Calculations on a-Co63Ni23Nb14 with r²SCAN (remark: a learned potential made the glass) yield a vibrational entropy S_vib at 300 K of 3.70 k_B per atom and a vibrational zero-point energy of 34.9 meV per atom. Calculations on NbPd6Ga (P4/mmm) with r²SCAN yield a ΔE_hull of 0.0 meV per atom, a cohesive energy of the solid of 4.72 eV per atom, a D(EF) of 0.20 per eV per atom, an unrenormalised electronic heat capacity coefficient of 3.68 mJ/(mol K²) and a crystal density of 11.11 g/cm^3. With r²SCAN, we obtain for K3Eu(PO4)2 (P21/m) a phonon contribution to the entropy (T = 50 K) of 27 J/(mol K), a phonon contribution to the entropy (T = 100 K) of 95 J/(mol K), a phonon contribution to the entropy (T = 200 K) of 218 J/(mol K), a phonon contribution to the entropy (T = 298 K) of 312 J/(mol K), a phonon contribution to the entropy (T = 600 K) of 511 J/(mol K) and a phonon contribution to the entropy (T = 1000 K) of 678 J/(mol K). With r²SCAN, we obtain for Ca2Co4Ge3P (P4mm) a ΔE_hull of 0.0 meV per atom, a cohesive energy of the solid of 4.33 eV per atom, a D(EF) of 0.40 per eV per atom, an unrenormalised electronic heat capacity coefficient of 9.5 mJ/(mol K²) and a crystal density of 6.05 g/cm^3. With r²SCAN+rVV10, we obtain for Sn4Sb3Se (Cmmm, No. 65) a ΔE_hull of 38 meV per atom, a cohesive energy of the solid of 3.21 eV per atom, a D(EF) of 0.36 per eV per atom, an unrenormalised electronic heat capacity coefficient of 6.72 mJ/(mol K²), a crystal density of 6.85 g/cm^3 and a spin-orbit-corrected formation energy per atom of -0.089 eV per atom. With r²SCAN+rVV10, we obtain for Tl2CrU2S6 (C2/m, No. 12) a ΔE_hull of 99 meV per atom, a cohesive energy of the solid of 4.76 eV per atom, a D(EF) of 0.26 per eV per atom, an unrenormalised electronic heat capacity coefficient of 6.6 mJ/(mol K²), a crystal density of 6.47 g/cm^3 and a spin-orbit-corrected formation energy per atom of -1.185 eV per atom. Calculations on Fe3Co2Ir (Cmmm, No. 65) with r²SCAN yield a ΔE_hull of 16 meV per atom, a cohesive energy of the solid of 5.29 eV per atom, a D(EF) of 0.56 per eV per atom, an unrenormalised electronic heat capacity coefficient of 7.86 mJ/(mol K²), a crystal density of 10.8 g/cm^3 and a spin-orbit-corrected formation energy per atom of -0.195 eV per atom. With self-consistent phonons (a learned potential corrected by r²SCAN, on DFT's structure as the potential relaxed it when warm), we obtain for CaFe2O4-type BaGd2O4 (temperature: 900) a SCPH vibrational entropy S_vib at 900 K (r2SCAN-corrected potential) of 364.7 J/(mol K), a dynamical stabilization temperature (SCPH, r2SCAN-corrected potential) of 0.0 K and a lattice anharmonicity σ at 900 K (SCPH with an r²SCAN-corrected force field, zero-point effects omitted) of 0.37. Calculations on Suzuki-type Na6CdCl8 with r²SCAN yield a heat capacity Cv at 50 K of 120 J/(mol K), a heat capacity Cv at 100 K of 260 J/(mol K), a heat capacity Cv at 200 K of 339 J/(mol K), a heat capacity Cv at 298 K of 357 J/(mol K), a heat capacity Cv at 600 K of 370 J/(mol K) and a heat capacity Cv at 1000 K of 372 J/(mol K). Calculations on Pt8Zn2Al (C2/m) with r²SCAN yield a ΔE_hull of 68 meV per atom, a cohesive energy of the solid of 5.18 eV per atom, a D(EF) of 0.73 per eV per atom, an unrenormalised electronic heat capacity coefficient of 18.8 mJ/(mol K²), a crystal density of 17.52 g/cm^3 and a spin-orbit-corrected formation energy per atom of -0.434 eV per atom. Calculations on In2AlN3 (Cmc21, No. 36) with r²SCAN, harmonic, at constant volume yield a harmonic vibrational heat capacity at 298 K calculated with r2SCAN of 108.0 J/(mol K). Calculations on YPd8Al4 (I4/mmm, No. 139) with r²SCAN yield a ΔE_hull of 82 meV per atom, a cohesive energy of the solid of 4.79 eV per atom, a D(EF) of 0.38 per eV per atom, an unrenormalised electronic heat capacity coefficient of 11.7 mJ/(mol K²) and a crystal density of 8.56 g/cm^3. With r²SCAN, we obtain for MgTi3Zn4 (Pmmm, No. 47) a ΔE_hull of 53 meV per atom, a cohesive energy of the solid of 2.89 eV per atom, a D(EF) of 0.37 per eV per atom, an unrenormalised electronic heat capacity coefficient of 7.04 mJ/(mol K²) and a crystal density of 5.70 g/cm^3. Calculations on Mn2FeCoAl8 (I4/mmm) with PBEsol+DMFT yield a coefficient of the T-linear term in the electronic heat capacity of 71.54 mJ/(mol K²). With r²SCAN, we obtain for Ag2In2Ga (C2/m, No. 12) a ΔE_hull of 103 meV per atom, a cohesive energy of the solid of 2.62 eV per atom, a D(EF) of 0.33 per eV per atom, an unrenormalised electronic heat capacity coefficient of 3.90 mJ/(mol K²) and a crystal density of 8.03 g/cm^3. Calculations on CuMnCrO4 (Imma) with r²SCAN+U yield a ΔE_hull of 14 meV per atom, a D(EF) of 0.09 per eV per atom, an unrenormalised electronic heat capacity coefficient of 1.47 mJ/(mol K²) and a crystal density of 5.40 g/cm^3. With r²SCAN, we obtain for Pd2PtGe (Fmmm) a ΔE_hull of 16 meV per atom, a cohesive energy of the solid of 4.83 eV per atom, a D(EF) of 0.15 per eV per atom, an unrenormalised electronic heat capacity coefficient of 1.36 mJ/(mol K²), a crystal density of 13.26 g/cm^3 and a spin-orbit-corrected formation energy per atom of -0.374 eV per atom. With r²SCAN+rVV10, we obtain for Na2MnTe2 (Ibam, No. 72) a heat capacity Cv at 50 K of 56.0 J/(mol K), a heat capacity Cv at 100 K of 96.0 J/(mol K), a heat capacity Cv at 200 K of 116.0 J/(mol K), a heat capacity Cv at 298 K of 120.5 J/(mol K), a heat capacity Cv at 600 K of 123.5 J/(mol K) and a heat capacity Cv at 1000 K of 124.5 J/(mol K). Calculations on La10GaSi5 (C2) with r²SCAN yield a ΔE_hull of 0.0 meV per atom, a cohesive energy of the solid of 4.75 eV per atom, a D(EF) of 0.78 per eV per atom, an unrenormalised electronic heat capacity coefficient of 29.4 mJ/(mol K²) and a crystal density of 5.78 g/cm^3. Calculations on SrZn5 (P6/mmm, No. 191) with r²SCAN yield a heat capacity Cv at 50 K of 63.6 J/(mol K), a heat capacity Cv at 100 K of 115.2 J/(mol K), a heat capacity Cv at 200 K of 139.8 J/(mol K), a heat capacity Cv at 298 K of 145.2 J/(mol K), a heat capacity Cv at 600 K of 148.2 J/(mol K) and a heat capacity Cv at 1000 K of 149.4 J/(mol K). Calculations on Ba4InNbO8 (Cmmm, No. 65) with r²SCAN yield a phonon contribution to the entropy (T = 50 K) of 38 J/(mol K), a phonon contribution to the entropy (T = 100 K) of 123 J/(mol K), a phonon contribution to the entropy (T = 200 K) of 272 J/(mol K), a phonon contribution to the entropy (T = 298 K) of 384 J/(mol K), a phonon contribution to the entropy (T = 600 K) of 606 J/(mol K) and a phonon contribution to the entropy (T = 1000 K) of 780 J/(mol K). Calculations on Y2Ag3SnSe6 (C2/m, No. 12) with r²SCAN yield a ΔE_hull of 47 meV per atom, a cohesive energy of the solid of 3.96 eV per atom, a D(EF) of 0.19 per eV per atom, an unrenormalised electronic heat capacity coefficient of 5.4 mJ/(mol K²), a crystal density of 6.33 g/cm^3 and a spin-orbit-corrected formation energy per atom of -1.018 eV per atom. With PBEsol+DMFT, we obtain for Ni3Pd3Cd2 (P-3m1, No. 164) ((2,2) superlattice) a coefficient of the T-linear term in the electronic heat capacity of 71.848 mJ/(mol K²). Calculations on WMoS4 (P-6m2, No. 187) with r²SCAN+rVV10 yield a phonon contribution to the entropy (T = 50 K) of 7.8 J/(mol K), a phonon contribution to the entropy (T = 100 K) of 29.4 J/(mol K), a phonon contribution to the entropy (T = 200 K) of 82.8 J/(mol K), a phonon contribution to the entropy (T = 298 K) of 129.0 J/(mol K), a phonon contribution to the entropy (T = 600 K) of 223.8 J/(mol K) and a phonon contribution to the entropy (T = 1000 K) of 298.2 J/(mol K).